Computed values

ensemble Monte Carlo (on r2SCAN's valleys corrected by HSE06) gives cubic PtAsP in No. 198 an electron mobility along the field by Monte Carlo of 2400 cm²/(V s).